DFT results

formula  symmetry  functional  result
AgCuF3  Imma  DFT (r2SCAN)  formation energy relative to the convex hull 24 meV/atom; cohesive energy of the solid 3.43 eV atom⁻¹; electronic DOS g(E_F) 0.21 per eV per atom; Sommerfeld parameter γ from the bare DOS at E_F 2.50 mJ/(mol K²); ρ 6.25 g/cm³
Ta3Sn  P4/mmm  DFT (r2SCAN)  formation energy relative to the convex hull 59 meV/atom; cohesive energy of the solid 6.81 eV atom⁻¹; electronic DOS g(E_F) 0.90 per eV per atom; Sommerfeld parameter γ from the bare DOS at E_F 8.44 mJ/(mol K²); ρ 14.82 g/cm³; formation energy with SOC -0.040 eV atom⁻¹